Simulation summary

We ran DFT-PBEsol on Hf4PtPd in P4/mmm and found that its unit-cell volume (Z = 1) is 113.0 Å³.
When AsO2 in Pnma, orthorhombic is calculated with rev-vdW-DF2, the unit-cell volume is 329.1 Å³ and the number of formula units Z is 8.